Simulation summary

formula, space group, system, theory, result
Y3HfZr2N6, No. 12, -, r2SCAN meta-GGA, elastic constant C46 14.6 GPa
La3Ni2Cu3, No. 63, oxygen interstitial defect, r2SCAN meta-GGA, binding energy Eb of one inserted O atom 4.88 eV; relaxation volume Ω_rel of an interstitial oxygen atom 2.3 Å3; Δμ_tot of the cell upon incorporation of a single O atom 0.00 Bohr magnetons